Computed values

CaTiPd6 (P4/mmm) by phonons alone in r²SCAN, at 300 K => electronic mean free path ℓ at T = 300 K from r²SCAN, with any spin–orbit coupling correction included 8.7 nm, r2SCAN electron-phonon resistivity at 300 K, SOC-corrected where applicable 24.74 uOhm cm
LaNi5Ge2 (Immm) by phonons alone in r²SCAN, at 300 K => electronic mean free path ℓ at T = 300 K from r²SCAN, with any spin–orbit coupling correction included 5.1 nm, ρph(300 K) 41.47 uOhm cm
La2GeAs (Cmcm) by phonons alone in r²SCAN, at 300 K => electronic mean free path ℓ at T = 300 K from r²SCAN, with any spin–orbit coupling correction included 4.9 nm, r2SCAN electron-phonon resistivity at 300 K, SOC-corrected where applicable 88.75 uOhm cm
orthorhombic dihafnium nitride (Hf2N) (Pnnm) by the Boltzmann equation for a metal (on r²SCAN's electron-phonon coupling, with PBEsol's spin-orbit correction) => electronic mean free path ℓ at T = 300 K from r²SCAN, with any spin–orbit coupling correction included 5.8 nm, ρph(300 K) 29.06 uOhm cm, r2SCAN resistivity of a square wire of width 8 nm at 300 K, including any spin-orbit correction 24.5 uOhm cm, τ_Drude (300 K, r2SCAN, SOC-corrected where applicable) 11.0 fs, maximum-to-minimum directional resistivity ratio from r2SCAN with any spin-orbit coupling correction 2.56, phonon-limited resistivity at 300 K along the most conductive direction (r2SCAN, with any spin-orbit correction) 17.68 uOhm cm
hexagonal CoHf6Sb2 (P-62m) by the Boltzmann equation for a metal (on r²SCAN's electron-phonon coupling, with PBEsol's spin-orbit correction) => electronic mean free path ℓ at T = 300 K from r²SCAN, with any spin–orbit coupling correction included 3.3 nm, r2SCAN electron-phonon resistivity at 300 K, SOC-corrected where applicable 61.21 uOhm cm, r2SCAN resistivity of a square wire of width 8 nm at 300 K, including any spin-orbit correction 28.5 uOhm cm, τ_Drude (300 K, r2SCAN, SOC-corrected where applicable) 7.4 fs, electrical resistivity anisotropy ratio (max/min) 7.61, ρph(300 K) along the most conductive axis 25.76 uOhm cm
Hf2ZrSnN (Cmcm) by the Boltzmann equation for a metal (on r²SCAN's electron-phonon coupling, with PBEsol's spin-orbit correction) => electronic mean free path ℓ at T = 300 K from r²SCAN, with any spin–orbit coupling correction included 4.5 nm, ρph(300 K) 45.23 uOhm cm, r2SCAN resistivity of a square wire of width 8 nm at 300 K, including any spin-orbit correction 29.7 uOhm cm, τ_Drude (300 K, r2SCAN, SOC-corrected where applicable) 9.8 fs, maximum-to-minimum directional resistivity ratio from r2SCAN with any spin-orbit coupling correction 5.16, phonon-limited resistivity at 300 K along the most conductive direction (r2SCAN, with any spin-orbit correction) 22.49 uOhm cm
rock-salt YAs (Fm-3m) by phonons alone in r²SCAN, at 300 K => electronic mean free path ℓ at T = 300 K from r²SCAN, with any spin–orbit coupling correction included 27.7 nm, ρph(300 K) 38.22 uOhm cm
ZrCuSiAs (P4/nmm) by phonons alone in r²SCAN, at 300 K => electronic mean free path ℓ at T = 300 K from r²SCAN, with any spin–orbit coupling correction included 18.5 nm, r2SCAN electron-phonon resistivity at 300 K, SOC-corrected where applicable 17.58 uOhm cm
hexagonal Sr2C12HF (P-6m2) by phonons alone in r²SCAN, at 300 K => electronic mean free path ℓ at T = 300 K from r²SCAN, with any spin–orbit coupling correction included 17.5 nm, r2SCAN electron-phonon resistivity at 300 K, SOC-corrected where applicable 9.40 uOhm cm